First-principles data

r2SCAN+U run on NaAgCu2O4 [C2/m] finished: magnetic moment = 0.00 μ_B/atom
r2SCAN+rVV10 run on Hg4CdTeS4 [I-4m2] finished: magnetic moment = 0.00 μ_B/atom